DFT results

Mo3Ru2N in No. 213 | r2SCAN | bulk modulus: 318 GPa
ScRu4Si3 in No. 166 | r2SCAN | bulk modulus: 247 GPa
2H-WSe2 | r2SCAN+rVV10 | bulk modulus: 52 GPa [expt.: bulk modulus 72 GPa]
LaMnRuGe2 in No. 119 | r2SCAN | bulk modulus: 109 GPa
CsPdH in No. 63 | r2SCAN+rVV10 | bulk modulus: 21 GPa
YMgPt4 in No. 216 | r2SCAN | bulk modulus: 177 GPa
RbGdSeS in P2/m | HSE06 | bulk modulus: 40 GPa
TlCu3Se2 in No. 12 | r2SCAN | bulk modulus: 45 GPa